Computed values

Ag3O [P63/m] | r2SCAN | unit cell volume (8 atoms) 121.3 Å³
CuInF4 [Cmmm] | PBE | volume of the unit cell 175.2 Å³ | number of atoms in the cell 12 | volume per atom 14.60 Å³
TiPt2Cu [P4/mmm] | EAM (force field) | volume of the conventional unit cell 58.92 Å³ | number of atoms in the cell 4 | volume per atom 14.73 Å³
InAlN2 [P3m1] | PBEsol | cell volume V 51.45 Å³ | number of formula units Z 1
Sn2SSe [R-3m] | PBEsol | unit cell volume (hexagonal axes, 12 atoms) 299.8 Å³
C8H8Br2N2OSTe [P-1] | r2SCAN+rVV10 | conventional cell volume 578.7 Å³ | number of atoms in the cell 46 | volume per atom 12.58 Å³
Sc2Mn3 [Cmce] | r2SCAN | unit cell volume (Z = 4) 366.4 Å³ | volume per atom 18.32 Å³
TiO(NO3)2 [C2/m] | r2SCAN+rVV10 | cell volume (40 atoms) 493.2 Å³
W2RuCo5 [Amm2] | PET-OMat-S (machine-learned potential) | volume of the conventional unit cell (16 atoms) 192.9 Å³
rock-salt PbSe [Fm-3m] | LDA | unit cell volume (8 atoms) 219.5 Å³
zinc telluride | r2SCAN | unit cell volume (Z = 4) 228.4 Å³
Ag2CdSnS3Se [Cm] | PET-OMat-S+D3(BJ) (machine-learned potential) | conventional cell volume (16 atoms) 398.9 Å³
dizirconium carbide [C2/m] | r2SCAN | unit cell volume 104.1 Å³ | number of atoms in the cell 6 | volume per atom 17.34 Å³
PdGeS3 [Pbam] | rev-vdW-DF2 | unit-cell volume (Z = 4) 440.2 Å³
CaOs2As2 [I4/mmm] | r2SCAN+rVV10 | unit cell volume 180.4 Å³ | number of atoms in the cell 10 | volume per atom 18.04 Å³
TlFeF6 [R-3] | r2SCAN | unit cell volume (hexagonal axes) 329.7 Å³ | number of formula units Z 3 | volume per atom 13.74 Å³
Ca4LaAg5 [P4/mmm] | r2SCAN | unit cell volume (Z = 1) 255.5 Å³
NbO(AsO4) [Pna21] | r2SCAN | volume of the unit cell (Z = 4) 429.5 Å³
Hf4Si3AsTe4 [P21/m] | r2SCAN | unit-cell volume 562.3 Å³ | number of atoms in the cell 24
LiMnGeF7 [C2] | r2SCAN+rVV10 | unit cell volume 480.8 Å³ | number of atoms in the cell 40
NaLiIn2O4 [I-4] | SCAN+rVV10 | unit cell volume 226.2 Å³ | number of atoms in the cell 16
Sn7SSe5Te [R3m] | r2SCAN | cell volume (hexagonal axes, 42 atoms) 1153 Å³
GeZn3O4 [P3m1] | PBE | unit-cell volume (8 atoms) 107.2 Å³
TiAl3-type InPd3 | PET-OMAD-S (machine-learned potential) | unit cell volume 125.2 Å³ | number of atoms in the cell 8
lutetium oxyiodide [Cmcm] | r2SCAN+D4 | cell volume (Z = 4) 325.4 Å³
Fe3Al2B2 [Cmmm] | r2SCAN | volume of the conventional unit cell 140.0 Å³ | number of atoms in the cell 14
LiNbO3-type zinc metastannate [R3c] | LDA | conventional cell volume (hexagonal axes) 331.0 Å³ | number of formula units Z 6
Ir3Au [I4/mmm] | r2SCAN | cell volume 119.9 Å³ | number of formula units Z 2
lithium indium diselenide [P3m1] | PBEsol | unit cell volume (Z = 1) 102.7 Å³
fluorite-type Al2Cu | PBEsol | cell volume V (Z = 4) 189.0 Å³
Cu3AsSe4 [Amm2] | r2SCAN | conventional cell volume (16 atoms) 346.8 Å³
La4O4(O2)F2 [Pmm2] | r2SCAN | volume of the unit cell 200.5 Å³ | number of formula units Z 1